Computed values

Compound; Symmetry; Method; Remark; Total spin moment [μB per formula unit]
Zn16Si7CO32; Cm; r2SCANh; -; 0.00
UCsF₆; R3̄; revM06; -; 1.00
CuCaGe₂; Cmcm; DFT-r2SCAN; -; 0.00
InLa₅N₄; P6₃/mmc; DFT-r2SCAN; -; 0.00
BaCrCl4; I4/mcm; r2SCAN+U+rVV10; -; 0.00
SnOsTa; F4̄3m; DFT-PBE; -; 0.00
CuNb2Te4; P-3m1; r2SCAN+D4; -; 0.00
FeYCsCl₆; C2; r2SCAN+U+rVV10; -; 4.00
Al₅Cu₂Rh₃; R3̄m; DFT-r2SCAN; -; 0.00
LiUIBr4; C2/m; r2SCAN+U; -; 0.00
CoCu₂O₄; Fd3̄m; HSEsol; -; 1.00
ReSnF₈; P4/mmm; DFT-HSE06; -; 0.00
Zn₂Au₃Sr; Cmcm; DFT-r2SCAN; -; 0.00
Hg₂IBr₃; P2₁; r2SCAN+rVV10; -; 0.00
CdHg₂Te₂S; Imm2; r2SCAN+rVV10; -; 0.00
RbAs; P2₁2₁2₁; DFT-PBE; -; 0.00
IrLi₂Cl₆; R3̄; r2SCAN+rVV10; -; 1.00
D03 GaFe₃; Fm3̄m; BLYP; -; 6.39
WMg₆O₈; Cmmm; DFT-r2SCAN; -; 0.00
MnIr3; P63/mmc; DFT (LDA); not the ground state; 1.63
PtCo₄Fe; P6/mmm; mBEEF; -; 10.61
TaTiFe4; F-43m; r2SCAN+rVV10; doubtful; 7.10
WICl₂; Ama2; r2SCAN+U; -; 0.00
ScO₂H; Pmn2₁; r2SCAN+rVV10; -; 0.00
triclinic Al₁₁Mn₄; -; DFT-r2SCAN; -; 2.18
InNaTe₂; I4̄2d; r2SCAN+rVV10; -; 0.00
NiZr2N2; I4/mmm; DFT-PBEsol; -; 0.00
InTcZr₂; P4/mmm; DFT-r2SCAN; -; 0.00
TiSnH₆; Fm3̄m; optB86b-vdW; another spin order may be lower; 1.77
MnMg₂H₇; P4₂nm; DFT-r2SCAN; -; 0.00
rock-salt BaPo; -; r2SCAN+rVV10; -; 0.00
β-Rh₂As; -; DFT-r2SCAN; -; 0.00